Compound & Symmetry & Theory & Result \\
\hline
WPd$_{12}$Sn$_3$ & P4/mmm, No. 123 & r2SCAN meta-GGA & net magnetization 0.06 μ_B/atom \\
1T-LiTiS2 & P-3m1 & r2SCAN meta-GGA & spectral width of the indefinite-permittivity range 0.70 eV; mean imaginary part of the interband dielectric function from 800 to 2500 nm 6.3 \\